DFT results

r²SCAN+SOC gives orthorhombic CuTaS₃ (Pnma, no. 62) (remark: The undoped crystal's own electrons and holes change the coefficient by 10 μV/K or more up to 10¹⁹ per cm³ at 600 K and up to 10²⁰ at 900 K, and the second set's often at heavier doping and lower temperature too. Those values, of which some even have their sign reversed, hang on the gap, and on giving electrons and holes the same relaxation time. r2SCAN usually makes a gap too narrow) a undoped Seebeck coefficient (c, 600 K) of 106 μV/K and a undoped Seebeck coefficient (c, 900 K) of 146 μV/K.

HSE06+SOC predicts that HgZnSe2 (Cm) has a undoped Seebeck coefficient (600 K) of -533 μV/K and a undoped Seebeck coefficient (900 K) of -358 μV/K.

HSE06+SOC predicts that trigonal ordered Mg₀.₅Hg₀.₅Se (P3m1, no. 156) has a undoped Seebeck coefficient (a, 600 K) of -590 μV/K, a undoped Seebeck coefficient (a, 900 K) of -404 μV/K, a undoped Seebeck coefficient (c, 600 K) of -863 μV/K and a undoped Seebeck coefficient (c, 900 K) of -591 μV/K.

r²SCAN+SOC gives triclinic scandium sesquisulfide (P1̄, no. 2) a undoped Seebeck coefficient (second, 900 K) of 64 μV/K and a undoped Seebeck coefficient (third, 900 K) of 857 μV/K.

r²SCAN+SOC predicts that tetragonal RhSbO₄ (I4₁md, no. 109) (remark: The undoped crystal's own electrons and holes change the coefficient by 10 μV/K or more up to 10¹⁸ per cm³ at 600 K and up to 10²⁰ at 900 K, and the second set's often at heavier doping and lower temperature too. Those values, of which some even have their sign reversed, hang on the gap, and on giving electrons and holes the same relaxation time. r2SCAN usually makes a gap too narrow. HSE06 gives these bands a gap of 1.98 eV) has a undoped Seebeck coefficient (600 K) of -530 μV/K and a undoped Seebeck coefficient (900 K) of -384 μV/K.

r²SCAN+SOC gives orthorhombic CaRh₂B₂ (Fddd, no. 70) (remark: The undoped crystal's own electrons and holes change the coefficient by 10 μV/K or more up to 10²¹ per cm³ at 300 K, up to 10²¹ at 600 K and up to 10²¹ at 900 K, and the second set's often at heavier doping and lower temperature too. Those values hang on the overlap, and on giving electrons and holes the same relaxation time. r2SCAN can close a real gap. HSE06 gives these bands no gap) a undoped Seebeck coefficient (a, 300 K) of -13 μV/K, a undoped Seebeck coefficient (a, 600 K) of -27 μV/K, a undoped Seebeck coefficient (a, 900 K) of -42 μV/K, a undoped Seebeck coefficient (b, 300 K) of 15 μV/K, a undoped Seebeck coefficient (b, 600 K) of 29 μV/K and a undoped Seebeck coefficient (b, 900 K) of 40 μV/K.

r²SCAN+SOC predicts that tetragonal SrCuTeF (P4/nmm, no. 129) has a undoped Seebeck coefficient (a, 900 K) of -362 μV/K and a undoped Seebeck coefficient (c, 900 K) of -1047 μV/K.

HSE06+SOC gives monoclinic Sr₂GaGeN (P2₁/m, no. 11) a undoped Seebeck coefficient (third, 600 K) of -134 μV/K and a undoped Seebeck coefficient (third, 900 K) of -179 μV/K.

HSE06+SOC gives trigonal Ge₂Sb₂Se₅ (P3̄m1, no. 164) a undoped Seebeck coefficient (a, 300 K) of -65 μV/K, a undoped Seebeck coefficient (c, 300 K) of 219 μV/K, a undoped Seebeck coefficient (c, 600 K) of 279 μV/K and a undoped Seebeck coefficient (c, 900 K) of 242 μV/K.

HSE06+SOC predicts that hexagonal NaBeAs (P6₃/mmc, no. 194) has a undoped Seebeck coefficient (a, 900 K) of 215 μV/K.

r²SCAN+SOC gives CuPt2S4 (P2/m) (remark: The undoped crystal's own electrons and holes change the coefficient by 10 μV/K or more up to 10¹⁹ per cm³ at 600 K and up to 10²⁰ at 900 K, and the second set's often at heavier doping and lower temperature too. Those values, of which some even have their sign reversed, hang on the gap, and on giving electrons and holes the same relaxation time. r2SCAN usually makes a gap too narrow. HSE06 gives these bands a gap of 0.98 eV) a undoped Seebeck coefficient (third, 300 K) of -357 μV/K, a undoped Seebeck coefficient (third, 600 K) of -297 μV/K and a undoped Seebeck coefficient (third, 900 K) of -277 μV/K.

r²SCAN+SOC predicts that trigonal CdZnSeS (P3m1, no. 156) has a undoped Seebeck coefficient (a, 900 K) of -661 μV/K and a undoped Seebeck coefficient (c, 900 K) of -785 μV/K.

r²SCAN+SOC gives orthorhombic ThCr₂B₆ (Immm, no. 71) (remark: The undoped crystal's own electrons and holes change the coefficient by 10 μV/K or more up to 10²¹ per cm³ at 300 K, up to 10²¹ at 600 K and up to 10²¹ at 900 K, and the second set's often at heavier doping and lower temperature too. Those values hang on the overlap, and on giving electrons and holes the same relaxation time. r2SCAN can close a real gap) a undoped Seebeck coefficient (a, 300 K) of 21 μV/K, a undoped Seebeck coefficient (a, 600 K) of 26 μV/K, a undoped Seebeck coefficient (a, 900 K) of 26 μV/K, a undoped Seebeck coefficient (b, 300 K) of 16 μV/K, a undoped Seebeck coefficient (b, 600 K) of 28 μV/K and a undoped Seebeck coefficient (b, 900 K) of 35 μV/K.

HSE06+SOC predicts that tetragonal Ba₂TeSe₂ (I4/mmm, no. 139) has a undoped Seebeck coefficient (c, 900 K) of -642 μV/K.

r²SCAN+SOC gives monoclinic Mg₂ScNbN₄ (P2/m, no. 10) (remark: The undoped crystal's own electrons and holes change the coefficient by 10 μV/K or more up to 10¹⁸ per cm³ at 600 K and up to 10¹⁹ at 900 K, and the second set's often at heavier doping and lower temperature too. Those values, of which some even have their sign reversed, hang on the gap, and on giving electrons and holes the same relaxation time. r2SCAN usually makes a gap too narrow. HSE06 gives these bands a gap of 1.08 eV) a undoped Seebeck coefficient (300 K) of -245 μV/K, a undoped Seebeck coefficient (600 K) of -144 μV/K and a undoped Seebeck coefficient (900 K) of -102 μV/K.

HSE06+SOC predicts that rhombohedral AlGeS (R3̄m, no. 166) has a undoped Seebeck coefficient (600 K) of 127 μV/K and a undoped Seebeck coefficient (900 K) of 49 μV/K.

r²SCAN+SOC gives alpha-NaFeO2-type SrHfN₂ (remark: The undoped crystal's own electrons and holes change the coefficient by 10 μV/K or more up to 10¹⁸ per cm³ at 600 K and up to 10¹⁹ at 900 K, and the second set's often at heavier doping and lower temperature too. Those values, of which some even have their sign reversed, hang on the gap, and on giving electrons and holes the same relaxation time. r2SCAN usually makes a gap too narrow. HSE06 gives these bands a gap of 1.13 eV) a undoped Seebeck coefficient (a, 300 K) of -247 μV/K, a undoped Seebeck coefficient (a, 600 K) of -180 μV/K, a undoped Seebeck coefficient (a, 900 K) of -151 μV/K, a undoped Seebeck coefficient (c, 300 K) of -730 μV/K, a undoped Seebeck coefficient (c, 600 K) of -435 μV/K and a undoped Seebeck coefficient (c, 900 K) of -316 μV/K.

r²SCAN+SOC predicts that orthorhombic Ba₂TiSe₃S (Immm, no. 71) (remark: The undoped crystal's own electrons and holes change the coefficient by 10 μV/K or more up to 10²⁰ per cm³ at 300 K, up to 10²⁰ at 600 K and up to 10²¹ at 900 K, and the second set's often at heavier doping and lower temperature too. Those values, of which some even have their sign reversed, hang on the gap, and on giving electrons and holes the same relaxation time. r2SCAN usually makes a gap too narrow. HSE06 gives these bands a gap of 0.36 eV) has a undoped Seebeck coefficient (a, 300 K) of -89 μV/K, a undoped Seebeck coefficient (a, 600 K) of -65 μV/K, a undoped Seebeck coefficient (a, 900 K) of -55 μV/K, a undoped Seebeck coefficient (b, 300 K) of -43 μV/K, a undoped Seebeck coefficient (b, 600 K) of -30 μV/K and a undoped Seebeck coefficient (b, 900 K) of -28 μV/K.

r²SCAN+SOC predicts that Mg4CdTe5 (P3m1) has a undoped Seebeck coefficient (900 K) of -604 μV/K.

r²SCAN+SOC gives orthorhombic ruthenium ditelluride (remark: The undoped crystal's own electrons and holes change the coefficient by 10 μV/K or more up to 10¹⁸ per cm³ at 600 K and up to 10¹⁹ at 900 K, and the second set's often at heavier doping and lower temperature too. Those values hang on the gap, and on giving electrons and holes the same relaxation time. r2SCAN usually makes a gap too narrow. HSE06 gives these bands a gap of 0.97 eV) a undoped Seebeck coefficient (a, 300 K) of 478 μV/K, a undoped Seebeck coefficient (a, 600 K) of 234 μV/K, a undoped Seebeck coefficient (a, 900 K) of 109 μV/K, a undoped Seebeck coefficient (b, 300 K) of -16 μV/K, a undoped Seebeck coefficient (b, 600 K) of -69 μV/K and a undoped Seebeck coefficient (b, 900 K) of -91 μV/K.

HSE06+SOC predicts that orthorhombic La₂Te₂S (Cmc2₁, no. 36) has a undoped Seebeck coefficient (900 K) of -523 μV/K.

r²SCAN+SOC gives Ag2CdSnS4 (Pm) (remark: The undoped crystal's own electrons and holes change the coefficient by 10 μV/K or more up to 10²⁰ per cm³ at 300 K, up to 10²⁰ at 600 K and up to 10²⁰ at 900 K, and the second set's often at heavier doping and lower temperature too. Those values, of which some even have their sign reversed, hang on the gap, and on giving electrons and holes the same relaxation time. r2SCAN can close a real gap. HSE06 gives these bands a gap of 0.41 eV) a undoped Seebeck coefficient (300 K) of -25 μV/K, a undoped Seebeck coefficient (600 K) of -38 μV/K and a undoped Seebeck coefficient (900 K) of -50 μV/K.

HSE06+SOC gives orthorhombic CuScZrS₄ (Imma, no. 74) a undoped Seebeck coefficient (a, 600 K) of -120 μV/K, a undoped Seebeck coefficient (a, 900 K) of -88 μV/K, a undoped Seebeck coefficient (b, 600 K) of -280 μV/K, a undoped Seebeck coefficient (b, 900 K) of -164 μV/K, a undoped Seebeck coefficient (c, 600 K) of -77 μV/K and a undoped Seebeck coefficient (c, 900 K) of 8 μV/K.

r²SCAN+SOC gives orthorhombic tin(II) sulfide (Cmcm, no. 63) (remark: The undoped crystal's own electrons and holes change the coefficient by 10 μV/K or more up to 10¹⁹ per cm³ at 900 K, and the second set's often at heavier doping and lower temperature too. Those values hang on the gap, and on giving electrons and holes the same relaxation time. r2SCAN usually makes a gap too narrow. HSE06 gives these bands a gap of 1.31 eV) a undoped Seebeck coefficient (a, 600 K) of -725 μV/K, a undoped Seebeck coefficient (a, 900 K) of -506 μV/K, a undoped Seebeck coefficient (b, 600 K) of -302 μV/K, a undoped Seebeck coefficient (b, 900 K) of -198 μV/K, a undoped Seebeck coefficient (c, 600 K) of -103 μV/K and a undoped Seebeck coefficient (c, 900 K) of -61 μV/K.

HSE06+SOC predicts that orthorhombic BaCuScTe₃ (Cmcm, no. 63) has a undoped Seebeck coefficient (300 K) of 251 μV/K, a undoped Seebeck coefficient (600 K) of 93 μV/K and a undoped Seebeck coefficient (900 K) of 51 μV/K.

r²SCAN+SOC predicts that monoclinic lanthanum diarsenide (P2₁/c, no. 14) (remark: The undoped crystal's own electrons and holes change the coefficient by 10 μV/K or more up to 10¹⁸ per cm³ at 300 K, up to 10¹⁹ at 600 K and up to 10²⁰ at 900 K, and the second set's often at heavier doping and lower temperature too. Those values, of which some even have their sign reversed, hang on the gap, and on giving electrons and holes the same relaxation time. r2SCAN usually makes a gap too narrow. HSE06 gives these bands a gap of 0.37 eV) has a undoped Seebeck coefficient (best conducting, 300 K) of -74 μV/K, a undoped Seebeck coefficient (best conducting, 600 K) of -36 μV/K, a undoped Seebeck coefficient (best conducting, 900 K) of -27 μV/K, a undoped Seebeck coefficient (second, 300 K) of 170 μV/K, a undoped Seebeck coefficient (second, 600 K) of 29 μV/K and a undoped Seebeck coefficient (second, 900 K) of -30 μV/K.

HSE06+SOC gives orthorhombic lanthanum tritelluride (Cmcm, no. 63) a undoped Seebeck coefficient (a, 600 K) of -1 μV/K.

r²SCAN+SOC gives rhombohedral BiSiSe₃ (R3̄, no. 148) (remark: The undoped crystal's own electrons and holes change the coefficient by 10 μV/K or more up to 10¹⁸ per cm³ at 600 K and up to 10¹⁹ at 900 K, and the second set's often at heavier doping and lower temperature too. Those values hang on the gap, and on giving electrons and holes the same relaxation time. r2SCAN usually makes a gap too narrow. HSE06 gives these bands a gap of 0.72 eV) a undoped Seebeck coefficient (300 K) of -324 μV/K, a undoped Seebeck coefficient (600 K) of -136 μV/K and a undoped Seebeck coefficient (900 K) of -39 μV/K.

HSE06+SOC predicts that monoclinic Bi₃SbS₆ (P2₁/m, no. 11) has a undoped Seebeck coefficient (best conducting, 600 K) of -602 μV/K, a undoped Seebeck coefficient (best conducting, 900 K) of -421 μV/K, a undoped Seebeck coefficient (second, 600 K) of -761 μV/K, a undoped Seebeck coefficient (second, 900 K) of -506 μV/K, a undoped Seebeck coefficient (third, 600 K) of -276 μV/K and a undoped Seebeck coefficient (third, 900 K) of -92 μV/K.

r²SCAN+SOC predicts that SrPo (Fm-3m) has a undoped Seebeck coefficient (600 K) of -129 μV/K and a undoped Seebeck coefficient (900 K) of -124 μV/K.

r²SCAN+SOC predicts that rhombohedral indium(II) telluride (R3̄m, no. 166) (remark: The undoped crystal's own electrons and holes change the coefficient by 10 μV/K or more up to 10¹⁸ per cm³ at 600 K and up to 10¹⁹ at 900 K, and the second set's often at heavier doping and lower temperature too. Those values hang on the gap, and on giving electrons and holes the same relaxation time. r2SCAN usually makes a gap too narrow. HSE06 gives these bands a gap of 0.84 eV) has a undoped Seebeck coefficient (300 K) of 59 μV/K and a undoped Seebeck coefficient (900 K) of -63 μV/K.

HSE06+SOC predicts that Ba2SnSbAs (P21/m) has a undoped Seebeck coefficient (third, 300 K) of -72 μV/K, a undoped Seebeck coefficient (third, 600 K) of -78 μV/K and a undoped Seebeck coefficient (third, 900 K) of -78 μV/K.